melt-quenched amorphous Si0.62Ge0.29Ca0.09O1.91 / r2SCAN (remark: a learned potential made the glass) / static dielectric constant 4.910
CdHg2S4Zn [I-42m], Li(Hg), defect formation energy minimized over growth conditions / r2SCAN with HSE06 band edges / formation energy at the VBM for charge state +1 0.52 eV / formation energy at the VBM for charge state -1 0.98 eV
Cs2O12Te3Zr [R-3m] / r2SCAN shifted to the HSE06 gap / static refractive index n(0) 1.87 / clamped-ion dielectric permittivity ε(∞) 3.49 / n at 589 nm 1.90 / long-wavelength Δn 0.045 / birefringence value (Δn) at λ = 589 nm 0.051 / Abbe coefficient 32
CuF5Mg [P2_1/c] / r2SCAN shifted to the HSE06 gap / static refractive index n(0) 1.65 / clamped-ion dielectric permittivity ε(∞) 2.72 / n at 589 nm 1.71 / long-wavelength Δn 0.062 / birefringence value (Δn) at λ = 589 nm 0.085 / Abbe coefficient 14